DFT results

r2SCAN gives La3AsO7 [Cmcm] an avg. Bader charge (La) of 2.14 e, an avg. Bader charge (As) of 2.75 e and an avg. Bader charge (O) of -1.31 e.
HSE06 + SOC gives the junction between Zn₀.₆₈₇₅Cd₀.₃₁₂₅Se and Zn₀.₅₆₂₅Mg₀.₄₃₇₅S₀.₃₁₂₅Se₀.₆₈₇₅, pseudomorphic on Zn₀.₈₇₅Cd₀.₁₂₅Se(001) a conduction band offset (Zn₀.₅₆₂₅Mg₀.₄₃₇₅S₀.₃₁₂₅Se₀.₆₈₇₅ relative to Zn₀.₆₈₇₅Cd₀.₃₁₂₅Se) of 0.498 eV, a valence band offset (Zn₀.₆₈₇₅Cd₀.₃₁₂₅Se relative to Zn₀.₅₆₂₅Mg₀.₄₃₇₅S₀.₃₁₂₅Se₀.₆₈₇₅) of 0.562 eV, a calculated Eg(Zn₀.₆₈₇₅Cd₀.₃₁₂₅Se) of 1.90 eV and a calculated Eg(Zn₀.₅₆₂₅Mg₀.₄₃₇₅S₀.₃₁₂₅Se₀.₆₈₇₅) of 2.96 eV.
r2SCAN gives YNiAl4Ge2 [R-3m] (remark: without LO-TO splitting) an ω_max(Γ) of 344 1/cm.
r2SCAN predicts that B₄Co₂LaRu₂Y [#21] (+0.75% strain applied along the [100] axis) has an a of 5.371 angstrom, a unit-cell edge length b of 9.765 angstrom, a unit-cell parameter c of 5.329 angstrom, a ρ of 7.024 g/cc, a mean nearest-neighbour (NN) spacing of 2.257 angstrom and a shortest Co–neighbor distance in the first coordination shell of 2.051 angstrom.
r2SCAN predicts that Pd₅Cu₄Au intermetallic [#123] has a maximum ρλ over the transport axes of 12.2 ×10⁻¹⁶ Ω m².
PBEsol gives Br replacing O (Br(O)) in cupric oxide [#131] (1 in every 16 substituted) (remark: doubtful: a missing or small moment may come from starting with too little spin, or none) a density of electronic states g(E) within roughly 0.4 eV on either side of the Fermi level of 0.561 states/eV per atom.
r²SCAN+rVV10 predicts that Cu₂HgSnTe₄ (copper mercury tin telluride) [#121] has a cell volume per atom of 29.7 Å^3/atom.
r2SCAN gives Ti₁₂In₃Ge (titanium indium germanide) [#47] an enthalpy of formation of -0.24 eV/atom.
r2SCAN predicts that Rb3LaTe2O9 [P63/mmc] has a calculated smallest direct gap including spin–orbit coupling (SOC) of 3.61 eV.
r²SCAN with HSE06 band edges predicts that a Ge interstitial (Geᵢ) in indium germanate [#227] (in the growth limit that most favours this defect) (remark: further charges may be stable) has a formation energy (charge +4, Fermi level at VBM) of -5.61 eV and a formation energy (charge 0, Fermi level at VBM) of 4.94 eV.
r2SCAN predicts that Y₃Ag₂Au intermetallic [#164] has an interband imaginary permittivity ε″ at 3 eV of 5.8 and an interband imaginary permittivity ε″ at 5 eV of 5.7.
r2SCAN predicts that MoPd4Pt [P2/m] has a calculated electronic band gap of 0.00 eV.
r²SCAN+D3(BJ)-ATM gives ordered SnS₁.₅Se₀.₅ [#2] a cell volume per atom of 24.4 Å^3/atom.
r2SCAN gives a configurationally random alloy of Co₀.₅Ni₁.₅B [#140] an average magnitude of the local Ni spin moment (atomic spheres) of 0.13 Bohr magnetons and an average magnitude of the local Co spin moment (atomic spheres) of 1.36 Bohr magnetons.
r²SCAN+D3(BJ) predicts that HfTa₂Pt₂S₁₀ (hafnium tantalum platinum sulfide) [#12] has a density of electronic states g(E) within roughly 0.4 eV on either side of the Fermi level of 0.289 states/eV per atom.
r2SCAN predicts that Cu₆Zn intermetallic [#148] has an EFG tensor eigenvalue Vzz for Cu of 0.83 ×10²¹ V/m², a (Vxx − Vyy)/Vzz at the Cu site of 0.53, a magnitude of CQ(Cu) of 4.39 MHz, a Cu NQR frequency ν_NQR (highest line) of 2.30 MHz, an EFG tensor eigenvalue Vzz for Zn of 0.93 ×10²¹ V/m² and a (Vxx − Vyy)/Vzz at the Zn site of 0.00.
HSE06 gives C₇H₅N₅ [#11] a calculated smallest direct band-gap energy Eg,dir of 4.48 eV and a calculated SOC-corrected band gap of 4.33 eV.
r2SCAN predicts that CuZn₂ intermetallic [#63] has a closest Cu–Zn contact distance of 2.59 angstrom.
r2SCAN gives CeNiGa [Pnma] an average Bader volume per Ce atom of 20.6 Å³, an average Bader volume per Ni atom of 16.6 Å³ and an average Bader volume per Ga atom of 17.8 Å³.
HSE06 + SOC gives HfZr₂Pt₄Sb₄ (hafnium zirconium platinum antimonide) [#121] a thermopower of the undoped material at 600 K assuming DOS-proportional scattering of -831 uV/K and a thermopower of the undoped material at 900 K assuming DOS-proportional scattering of -544 uV/K.
r²SCAN with HSE06 band edges gives Al on Be's site in HgBeS2 [I-42d] (in the growth that favours it most) a formation energy for EF in the middle of the band gap of -0.16 eV.
r2SCAN gives a neutral vacant Ti site (Va(Ti)) in ordered Ba₀.₅Sr₀.₅TiO₃ [#107] (at the Ti-rich extreme) a defect formation energy without geometry optimisation of 17.40 eV and a ΔM_tot of 2 Bohr magnetons.
HSEsol gives AgInSSe [#24] a cell volume per atom of 25.4 Å^3/atom.
PBEsol gives Rb3AuSeS [R3c] a C33 of 32.35 GPa, a C44 of 6.94 GPa, a νH of 0.326, a longitudinal sound velocity vl (polycrystalline) of 2.541 km/s, a S-wave velocity of the polycrystalline material of 1.291 km/s and a Debye temperature ΘD from the average sound velocity of 130.0 K.
r²SCAN with HSE06 band edges predicts that Mg replacing Nd (Mg(Nd)) in neodymium metaborate [#15] (in the growth limit that most favours this defect) (remark: further charges may be stable) has a formation energy (charge 0, Fermi level at VBM) of 2.93 eV and a formation energy (charge -1, Fermi level at VBM) of 4.64 eV.
HSE12 predicts that the (110) surface of Ca3Pd2Au [P4/mmm] (4.9 Å film) has a work function φ of 2.62 eV.
r2SCAN gives B2 RuTa [#221] an average Bader volume per Ta atom of 13.5 Å³ and an average Bader volume per Ru atom of 18.0 Å³.
r2SCAN gives Sc₄IrGe₈ (scandium iridium germanide) [#25] a Sc 3d PDOS at EF (states/eV/Sc atom) of 0.47, an Ir 5d PDOS at EF (states/eV/Ir atom) of 0.49, a Ge 4s PDOS at EF (states/eV/Ge atom) of 0.029 and a Ge 4p PDOS at EF (states/eV/Ge atom) of 0.24.
vdW-DF3-opt2 gives HfMoSn2S8 [C2/m] (at 2 GPa) a density of electronic states g(E) within roughly 0.4 eV on either side of the Fermi level of 0.447 states/eV per atom.
r2SCAN gives ZrRh₅As (zirconium rhodium arsenide) [#123] an electronic DOS at the Fermi energy of 0.64 per eV per atom.
r2SCAN gives MgRh₂Zn₂Ga₂ intermetallic [#166] an electronic DOS at the Fermi energy of 0.43 per eV per atom.
r2SCAN gives B₁₂BrH₁₂K₃ [#166] an electron effective mass for density of states calculations of 0.44 m_e, an effective density of states for electrons at T = 300 K of 7.4e+18 cm^-3, an energy separation to the next conduction band of 0.71 eV, an effective mass (holes) of 3.2 m_e, a valence band DOS mass of 7.5 m_e and a hole effective density of states (Nv) at 300 K of 5.1e+20 cm^-3.